Calculations on α-Sn (Fd-3m) with DFT-PBE yield a cell volume of 295.4 Å³ and a number of atoms in the cell of 8.